Computed values

Crystal	Space group	Theory	Remark	Total magnetic moment per formula unit [μB]
CoNiCd2	P4/mmm	r²SCAN	doubtful; another spin order may be lower	1.54
ScAl2CON	P3m1	rev-vdW-DF2	-	0.00
Sc5Te4	I4/m	r²SCAN	the magnetic order is undecided	4.24
CuCd2InS4	I-42m	r²SCAN+rVV10	-	0.00